crystal; symmetry; system; theory; remark; result; measured
Sr2PdGa; R3m; -; r2SCAN; -; "mean imaginary relative permittivity ε″ due to interband transitions in the 800–2500 nm range 24.2; average C_abs/V of a small sphere in water (λ = 700–1350 nm) 9.0 μm² per μm³; average C_abs/V of a small sphere in water (λ = 400–700 nm) 50.1 μm² per μm³"; -
Rb₂TeSe₄; C2/m, no. 12; at T = 300 K; r²SCAN+rVV10; -; "median mean free path of heat-carrying phonons 9.0 nm; median v_g (heat carriers) 1.5 km s⁻¹; median lifetime of heat-carrying phonons 5.6 ps"; -
calcium oxide (CaO); -; -; r²SCAN+U+rVV10; -; mass per unit volume 3.41 g/cc; density 3.32 g/cm³ (theoretical density)
CsRbNiCl4; P21/m; -; r²SCAN+U+rVV10; -; "⟨V_Bader⟩(Cs) 38.4 Å3; ⟨V_Bader⟩(Rb) 26.6 Å3; ⟨V_Bader⟩(Ni) 12.5 Å3; ⟨V_Bader⟩(Cl) 33.5 Å3"; -
Mg2CdZn2Se5; R3m; -; PBEsol; doubtful; "average electronic part of the relative permittivity 6.317; average lattice thermal conductivity at 300 K 5.127 W/m-K; lattice contribution to the thermal conductivity normal to the c axis at 300 K 6.155 W/m-K; κ_ph ∥ c at 300 K 3.070 W/m-K; Tr(κ_L)/3 at 300 K with zero isotopic mass variance 5.306 W/m-K; isotropically averaged refractive index n(λ → ∞) 2.513"; -
Ba₂HgSb₂; Cmc2₁, no. 36; -; r²SCAN+rVV10; -; "effective mass of holes in the a direction 0.17 m_e; hole effective mass along [010] 0.50 m_e; effective hole mass along the crystallographic c axis 0.87 m_e"; -
Ba₃SrRu₂O₉; C2/c, no. 15; -; r2SCAN; -; "max. phonon frequency 778 cm^-1; DOS-weighted average phonon frequency ω_av 289 cm^-1; equivalent Debye temperature for the first phonon frequency moment 554 K; largest gap in the vibrational density of states (VDOS) 72 cm^-1; vibrational zero-point energy 53.7 meV/atom; mass-specific isochoric heat capacity at 298 K 0.364 J/g·K"; -
Ni2In-type magnesium silicide; -; -; PBEsol; -; "electronic density of states near the Fermi level (within about 0.2 eV) 0.406 states/eV per atom; unscreened plasma energy averaged over polarisation directions 7.788 eV; Drude plasma frequency for light polarized in the basal plane 8.232 eV; bare c-axis plasma frequency ω_p,c 6.814 eV; directionally averaged resistivity–mean free path product 9.277 10⁻¹⁶ Ω m²; (ρλ)_ab 8.653 10⁻¹⁶ Ω m²"; -
Ti₄MoWC₄; Pm, no. 6; +1.5% isotropic strain within the (001) plane; optB86b-vdW; -; electronic density of states near the Fermi level (within about 0.2 eV) 0.425 states/eV per atom; -
Ti₃B₄; Immm, no. 71; at T = 300 K; r2SCAN; -; "cubic anharmonic force as a percentage of the harmonic force at classical thermal displacements 12; percent 4-phonon contribution to τ⁻¹ of heat-carrying phonons 1; percentage of lattice thermal conductivity from wave-like tunnelling 0.00"; -
CrRu₃Al₂; Cmmm, no. 65; -; r2SCAN; -; magnetic moment 0.18 μ_B/atom; -
CoPd5; R32; -; LDA; -; cell volume per atom 13.7 Å³ per atom; -
RaCrF₄; I4/mcm, no. 140; -; r²SCAN+U; -; "m_e* (DOS) 0.63 m_e; effective density of states in the conduction band at 300 K 1.3e+19 cm^-3; ΔE to next CB (same spin) 0.48 eV; hole effective mass m_h* 37 m_e; m_h* (DOS) 26 m_e; N_v at 300 K 3.3e+21 cm^-3"; -
MgHfSi₂Te₆; R3, no. 146; -; r2SCAN; -; "mass per unit volume 5.29 g/cc; formation energy with respect to competing phases 8 meV/atom; cohesive energy per atom 3.67 eV/atom"; -
Nb₆WFe; Amm2, no. 38; cell parameters taken from V₆WFe; r2SCAN; -; electronic density of states near the Fermi level (within about 0.2 eV) 0.577 states/eV per atom; -
Na₂NiH₅; P4/mmm, no. 123; -; r2SCAN; -; "real permittivity ε′ at 633 nm -0.39; absorptive part ε_2 of the complex permittivity for 633 nm light 0.21"; -